{"formula": "Sr6Ir2In", "sg": "Immm, no. 71", "xc": "r2SCAN meta-GGA", "magnitude of ms(Ir) with SOC [Bohr magnetons]": 0.20, "total spin magnetic moment with spin-orbit coupling [μB per formula unit]": 2.04}